Computed values

crystal; space group; functional; non-SOC r2SCAN band gap [eV]
trigonal CsAsTeO6; No. 149; r2SCAN; 3.71